Computed values

Formula & Symmetry & Functional & Remark & Magnetic moment per formula unit [μB] \\
\hline
ZnSc4Ge3O4 & P-4m2 & DFT-PBEsol & - & 0.00 \\
LaFe₂Al intermetallic & R3̄m, rhombohedral & DFT-PBEsol & another spin order may be lower & 3.04 \\